First-principles data

Crystal, Space group, Functional, Result
magnesium iron oxide (Mg₃FeO₄), P-1, r2SCAN+U, mean Bader effective charge QB of Mg 1.75 e; mean Bader effective charge QB of Fe 1.40 e; mean Bader effective charge QB of O -1.66 e
V-W-Pt compound VWPt₄, P4/mmm, r²SCAN, mean Bader effective charge QB of V 1.22 e; mean Bader effective charge QB of W 1.04 e; mean Bader effective charge QB of Pt -0.56 e
CdInO(AsO₄), C2/c, r²SCAN, mean Bader effective charge QB of Cd 1.38 e; mean Bader effective charge QB of In 2.03 e; mean Bader effective charge QB of As 2.80 e; mean Bader effective charge QB of O -1.24 e
K2ScP2S7, P-1, r2SCAN+rVV10, mean Bader effective charge QB of K 0.85 e; mean Bader effective charge QB of Sc 1.88 e; mean Bader effective charge QB of P 1.53 e; mean Bader effective charge QB of S -0.95 e
sodium barium strontium antimonide (Na₃BaSr₂Sb₃), Amm2, r2SCAN+rVV10, mean Bader effective charge QB of Na 0.77 e; mean Bader effective charge QB of Ba 1.24 e; mean Bader effective charge QB of Sr 1.39 e; mean Bader effective charge QB of Sb -2.11 e
LaY4P5, Immm, r²SCAN, mean Bader effective charge QB of La 1.69 e; mean Bader effective charge QB of Y 1.87 e; mean Bader effective charge QB of P -1.83 e
C₂H₈AsNO₃, P2₁, r2SCAN+rVV10, mean Bader effective charge QB of C 0.42 e; mean Bader effective charge QB of H 0.29 e; mean Bader effective charge QB of As 1.75 e; mean Bader effective charge QB of O -1.24 e; mean Bader effective charge QB of N -1.20 e
Rb2SrPuO6, Fm-3m, r²SCAN, mean Bader effective charge QB of Rb 0.87 e; mean Bader effective charge QB of Sr 1.65 e; mean Bader effective charge QB of Pu 2.82 e; mean Bader effective charge QB of O -1.03 e
copper manganese ruthenium oxide (CuMnRuO₆), C2/c, r2SCAN+U, mean Bader effective charge QB of Cu 1.34 e; mean Bader effective charge QB of Mn 2.01 e; mean Bader effective charge QB of Ru 2.22 e; mean Bader effective charge QB of O -0.93 e
PuOI, P4/nmm, r2SCAN+rVV10, mean Bader effective charge QB of Pu 2.00 e; mean Bader effective charge QB of O -1.33 e; mean Bader effective charge QB of I -0.67 e
Cs₁₀Po₄S, I4/m, r2SCAN+rVV10, mean Bader effective charge QB of Cs 0.73 e; mean Bader effective charge QB of Po -1.43 e; mean Bader effective charge QB of S -1.52 e
copper gold silicide (Cu₅Au₆Si), Immm, r²SCAN, mean Bader effective charge QB of Cu 0.37 e; mean Bader effective charge QB of Au -0.44 e; mean Bader effective charge QB of Si 0.80 e
PbGa2I6, R3, r2SCAN+rVV10, mean Bader effective charge QB of Pb 1.01 e; mean Bader effective charge QB of Ga 0.74 e; mean Bader effective charge QB of I -0.42 e
CsC₄O₃N₂H₄I, P-1, r²SCAN, mean Bader effective charge QB of Cs 0.90 e; mean Bader effective charge QB of C 1.25 e; mean Bader effective charge QB of O -1.24 e; mean Bader effective charge QB of N -1.34 e; mean Bader effective charge QB of H 0.32 e; mean Bader effective charge QB of I -0.76 e
Sr₂PtSbN, P4/mmm, r2SCAN+rVV10, mean Bader effective charge QB of Sr 1.43 e; mean Bader effective charge QB of Pt -0.15 e; mean Bader effective charge QB of Sb -1.48 e; mean Bader effective charge QB of N -1.24 e
Co-Ni compound Co₄Ni, Immm, r²SCAN, mean Bader effective charge QB of Co 0.04 e; mean Bader effective charge QB of Ni -0.17 e